- CuSn₂Sb₃ in Cc, 121Sb Mössbauer spectrum: r²SCAN+rVV10 mean isomer shift δ with respect to InSb -0.53 mm/s
- Sr2Rh4Sb3 in Cmce, 121Sb Mössbauer spectrum: r2SCAN mean isomer shift δ with respect to InSb 1.45 mm/s